Calculated properties

With PBEsol+SOC, we obtain for Ni₃Pt₂Fe₃Mn₂ (P4/mmm) (remark: doubtful; another spin order may be lower) a total spin moment per formula unit of 4.58 μB.
Calculations on Al₂ScLi (F4̄3m) with r2SCAN meta-GGA yield a magnetic moment of 0.00 μB per formula unit.
With r2SCAN meta-GGA, we obtain for Ba2PuO2(PO4)2 (C2/m) a magnetic moment of 2.00 μB/formula unit.
Calculations on Mg5VO6 (C2/m) with LDA+U (remark: other calculations of this phase find no net moment) yield a total magnetic moment of 3.0 μB/formula unit.
With revTPSS, we obtain for Zr₅HgN₄ (R3̄m) a magnetic moment per formula unit of 0.00 μB.
With r²SCAN+rVV10, we obtain for VRbPS₅ (C2/m) a total magnetic moment per formula unit of 1.00 μB.
Calculations on BSe (R-3m) with r²SCAN+D4 yield a total magnetic moment per formula unit of 0.00 μB.
Calculations on Fe₄ZrB₂ (P4₂/mnm) with r2SCAN meta-GGA yield a total spin moment of 8.56 μB/formula unit.